When La2Ni4CuB4 in C2/m is calculated with r2SCAN meta-GGA, the distance to the convex hull is 6 meV per atom, the E_coh is 5.47 eV atom⁻¹, the electronic density of states at the Fermi level N(E_F) is 0.46 per eV per atom, the band-structure Sommerfeld coefficient γ_band is 12.0 mJ/(mol K²) and the ρ is 7.28 g/cm^3.

We ran r2SCAN meta-GGA on TbFeGe2 in P21/m and found that its distance to the convex hull is 88 meV per atom, its electronic density of states at the Fermi level N(E_F) is 0.48 per eV per atom, its band-structure Sommerfeld coefficient γ_band is 4.52 mJ/(mol K²), its ρ is 8.18 g/cm^3 and its total magnetization excluding 4f moments is 0.00 μB per formula unit.

We ran r2SCAN meta-GGA on Cu8TeS5 in F-43m and found that its distance to the convex hull is 73 meV per atom, its E_coh is 3.62 eV atom⁻¹, its electronic density of states at the Fermi level N(E_F) is 0.29 per eV per atom, its band-structure Sommerfeld coefficient γ_band is 9.5 mJ/(mol K²), its ρ is 5.49 g/cm^3 and its energy of formation including the spin-orbit interaction is -0.172 eV atom⁻¹.

We ran r2SCAN meta-GGA on CuAl8 in I4/mmm and found that its distance to the convex hull is 54 meV per atom, its E_coh is 3.64 eV atom⁻¹, its electronic density of states at the Fermi level N(E_F) is 0.34 per eV per atom, its band-structure Sommerfeld coefficient γ_band is 7.20 mJ/(mol K²) and its ρ is 3.36 g/cm^3.

We ran r²SCAN+rVV10 on Ti3AsTe3 in P63/m and found that its distance to the convex hull is 1 meV per atom, its E_coh is 4.55 eV atom⁻¹, its electronic density of states at the Fermi level N(E_F) is 0.41 per eV per atom, its band-structure Sommerfeld coefficient γ_band is 6.72 mJ/(mol K²), its ρ is 5.73 g/cm^3 and its energy of formation including the spin-orbit interaction is -0.924 eV atom⁻¹.

When CrMn2Co3 in Cmmm is calculated with r2SCAN meta-GGA, the distance to the convex hull is 107 meV per atom, the E_coh is 4.05 eV atom⁻¹, the electronic density of states at the Fermi level N(E_F) is 0.54 per eV per atom, the band-structure Sommerfeld coefficient γ_band is 7.68 mJ/(mol K²) and the ρ is 8.14 g/cm^3.

When LiCl2F8 in C2/c is calculated with r²SCAN+rVV10, the distance to the convex hull is 91 meV per atom, the E_coh is 2.12 eV atom⁻¹, the electronic density of states at the Fermi level N(E_F) is 0.25 per eV per atom, the band-structure Sommerfeld coefficient γ_band is 6.5 mJ/(mol K²) and the ρ is 2.66 g/cm^3.

We ran r2SCAN meta-GGA on MgNiP in P-62m and found that its distance to the convex hull is 47 meV per atom, its E_coh is 3.88 eV atom⁻¹, its electronic density of states at the Fermi level N(E_F) is 0.47 per eV per atom, its band-structure Sommerfeld coefficient γ_band is 3.33 mJ/(mol K²) and its ρ is 4.72 g/cm^3.

We ran r²SCAN+rVV10 on AuSb5 in C2/m and found that its distance to the convex hull is 51 meV per atom, its E_coh is 2.94 eV atom⁻¹, its electronic density of states at the Fermi level N(E_F) is 0.42 per eV per atom, its band-structure Sommerfeld coefficient γ_band is 5.94 mJ/(mol K²), its ρ is 8.34 g/cm^3 and its energy of formation including the spin-orbit interaction is 0.025 eV atom⁻¹.

When YZr2 in Cmcm is calculated with r2SCAN meta-GGA, the distance to the convex hull is 72 meV per atom, the E_coh is 5.09 eV atom⁻¹, the electronic density of states at the Fermi level N(E_F) is 0.94 per eV per atom, the band-structure Sommerfeld coefficient γ_band is 6.63 mJ/(mol K²) and the ρ is 5.73 g/cm^3.

We ran r2SCAN meta-GGA on CaRh4Si3 in P4/mmm and found that its distance to the convex hull is 39 meV per atom, its E_coh is 5.68 eV atom⁻¹, its electronic density of states at the Fermi level N(E_F) is 0.34 per eV per atom, its band-structure Sommerfeld coefficient γ_band is 6.32 mJ/(mol K²) and its ρ is 7.07 g/cm^3.

When Mg3Zn2 in P42/mnm is calculated with r2SCAN meta-GGA, the distance to the convex hull is 3 meV per atom, the E_coh is 1.71 eV atom⁻¹, the electronic density of states at the Fermi level N(E_F) is 0.34 per eV per atom, the band-structure Sommerfeld coefficient γ_band is 3.95 mJ/(mol K²) and the ρ is 3.62 g/cm^3.